## Cu2ZnHfS4 (Pmn21)
PET-OMat-S+D3(BJ) (machine-learned potential) results
wavenumber of the lowest-lying optical phonon at the Brillouin zone centre (negative if imaginary): 42.37 cm^-1

## Ta5W4Al (P4/mmm), (101) surface, 9.6 Å film
HSE06 results
remark: doubtful: it includes the strain energy of another functional's geometry
surface energy per unit area: 3.5 J/m2

## W4Ni2C (Fd-3m)
r2SCAN results
colour parameter L*: 79
colour parameter a*: 0.00
b* coordinate in CIELAB colour space: 4
C* (CIELAB color): 4

## Sb5 Sc4 Zr1 (Immm)
r2SCAN+rVV10 results
D(E_F): 0.25 per eV per atom

## magnesium metaborate (P2_1/c), (100) surface plane
r2SCAN results
surface ionisation energy: 5.5 eV

## Ba5 Ga1 Zn4 (P4/mmm)
r2SCAN results
ρλ product along the least favorable axis: 27.1 ×10⁻¹⁶ Ω m²

## Na3Ag3P2 (R-3m)
r2SCAN results
mean atomic volume: 22 Å^3/atom

## Ba3 Ca1 Te4 (Cmmm), +2% (001) biaxial strain
r2SCAN results
unit cell dimension a: 9.964 angstrom
lattice parameter b: 14.08 angstrom
unit cell dimension c: 4.814 angstrom
density: 4.732 g/cm³
average distance from each atom to its closest neighbor: 3.423 angstrom
minimum first-shell distance around Ca: 3.345 angstrom

## junction between InSb0.875As0.125 and InSb, strained to InSb0.875As0.125 (110)
HSE06 + SOC results
remark: a layer has next to no gap
conduction band step from InSb0.875As0.125 to InSb: 0.219 eV
valence band step from InSb to InSb0.875As0.125: -0.090 eV
calculated band gap of InSb0.875As0.125: -0.019 eV
calculated band gap of InSb: 0.110 eV

## Au(O2)Cl (C2/c)
r2SCAN+rVV10 shifted to the HSE06 gap results
calculated absorption onset relative to the band gap: 0.19 eV
lowest photon energy with direct absorption coefficient α_dir ≥ 10 μm⁻¹: 2.21 eV
coefficient of direct absorption for 589 nm light: 6.5 per μm
ideal solar cell efficiency for a 0.5 μm thick absorber with direct absorption only: 24.5 %

## aluminium monotelluride (P-6m2)
HSE06 results
calculated energy band gap of an isolated layer: 2.45 eV

## Cu1 Gd2 O14 S2 Te2 (P-1)
r2SCAN results
formation energy relative to the convex hull: 0.0 meV atom⁻¹
E_coh: 4.92 eV atom⁻¹
density: 5.34 g/cm³
formation energy per atom including spin-orbit coupling: -1.955 eV atom⁻¹